Computed values

Within optB86b-vdW, CuSO4 (space group No. 62) is found to have a μ_spin(Cu) of 0.57 μB. Experiment gives CuSO4 (Pnma) an ordered moment of 0.83 μB (for Cu, 4.2 K).